{"compound": "Sc2SbTe", "space_group": "P4/mmm, no. 123", "method": "DFT-PBEsol", "entropy at 298.15 K [J/(mol K)]": 147.08}
{"compound": "PtAg", "space_group": "P-6m2, no. 187", "method": "DFT-PBEsol", "entropy at 298.15 K [J/(mol K)]": 79.94}
{"compound": "Cd2SnS3", "space_group": "P-3m1, no. 164", "method": "DFT-PBEsol", "entropy at 298.15 K [J/(mol K)]": 235.32}
{"compound": "Sr2OTe", "space_group": "P4/nmm, no. 129", "method": "PET-OMAD-S (machine-learned potential)", "entropy at 298.15 K [J/(mol K)]": 149.12}